Simulation summary

DFT (r2SCAN) run on amorphous Ga2O3, interstitial Cu, mean over sites, Fermi level at the valence band's top, against fcc Cu (remark: the same calculation in HSE06 failed its lab check; a learned potential made the glass) finished: formation energy (charge +3) = -1.41 eV, formation energy (charge +2) = -1.87 eV, formation energy (charge +1) = -0.68 eV, formation energy (charge -1) = 5.72 eV